1. B1 yttrium nitride, substitutional silicon on the nitrogen site, 1 in 27: PET-OMat-S (machine-learned potential) substitution energy E$_{sub}$ 5.69 eV
2. BaNiMo2O8 (space group R-3): r2SCAN+U Curie point 4.5 K, mean-field ordering temperature 9.5 K, Curie–Weiss temperature 9.5 K, magnon energy bandwidth 3.7 meV
3. Ca$_2$SBr$_2$ (space group Pnma): r2SCAN+rVV10 ΔH$_f$ -2.28 eV per atom
4. Ti4TaCrC4 (space group P3m1): DFT (PBEsol) ΔH$_f$ -0.59 eV per atom
5. Y$_2$Cu$_2$Al (space group P4/mbm): r2SCAN meta-GGA spectral extent of optical hyperbolicity 0.00 eV, ⟨ε$_2$^inter⟩ (800–2500 nm) 34
6. Sc$_6$PSe$_2$S$_3$ (space group C2/m): r2SCAN meta-GGA second-order elastic constant C$_{11}$ 162 GPa, second-order elastic constant C$_{12}$ 51.6 GPa, second-order elastic constant C$_{13}$ 65.6 GPa, second-order elastic constant C$_{22}$ 161 GPa, second-order elastic constant C$_{23}$ 68.6 GPa, second-order elastic constant C$_{33}$ 155 GPa
7. MgSe (space group P42/mnm): DFT (PBEsol) frequency of the lowest Γ-point optical mode (negative values denote imaginary frequencies) 23.91 cm^-1, mean electronic dielectric constant ε$_∞$ 4.548, long-wavelength refractive index n$_∞$ averaged over polarisation directions 2.132, birefringence n$_∥$ − n$_⊥$ relative to the optic axis -0.005 [measured: MgSe (phase not stated): refractive index 2.44 (at 589 nm); MgSe (rock salt, Fm-3m): electronic permittivity 5.9]
8. Ba$_3$Ca$_2$Si$_2$N$_6$ (space group C2/c), barium vacancy, site 8f at 0.06 0.24 0.99, in the growth that favours it most: r2SCAN with HSE06 band edges (remark: further charges may be stable) formation energy (E$_F$ = E$_g$/2) 2.42 eV
9. GaB3PAs3 (space group Cm): DFT (PBEsol) frequency of the lowest Γ-point optical mode (negative values denote imaginary frequencies) 67.86 cm^-1
10. BiRuO4 (space group P21/c): r2SCAN meta-GGA energy above the convex hull 0.0 meV atom⁻¹, energy of cohesion 4.52 eV per atom, density 8.21 g cm⁻³, energy of formation including the spin-orbit interaction -1.110 eV per atom
11. rubidium hydrosulfide (space group R3m), on the lattice of CsHS: optPBE-vdW calculated direct band gap 2.747 eV
12. W$_3$S$_2$Se$_4$ (space group P3m1): GFN1-xTB (tight binding) (remark: doubtful: it relaxed to a cell whose proportions differ from the given one's by over 8%) average volume per atom 18.7 Å³ per atom
13. V2Mn (space group I4/mmm): r2SCAN with spin–orbit coupling local orbital moment on V for spin quantisation along the c axis -0.012 μ_B, local orbital moment on V for spin quantisation along the a axis -0.012 μ_B
14. Ca$_2$Pd$_6$BiSb (space group C2/m): r2SCAN meta-GGA modulus of the bismuth nuclear quadrupole coupling e²Qq/h 359 MHz, highest-frequency Bi NQR line 58.8 MHz, principal EFG component V$_{zz}$ at the Sb site 12.9 ×10²¹ V/m², EFG asymmetry parameter η at the Sb site 0.01, modulus of the antimony nuclear quadrupole coupling e²Qq/h 169 MHz, highest-frequency Sb NQR line 50.8 MHz
15. BaMoO3 (space group C2221): r2SCAN+U principal EFG component V$_{zz}$ at the Mo site -8.84 ×10²¹ V/m², EFG asymmetry parameter η at the Mo site 0.63, modulus of the molybdenum nuclear quadrupole coupling e²Qq/h 4.70 MHz, highest-frequency Mo NQR line 1.32 MHz
16. Ca$_2$CuFeO$_3$Se (space group P4/nmm), (100) surface plane, 9.5 Å film: r2SCAN meta-GGA magnetic moment per atom 0.58 μB/atom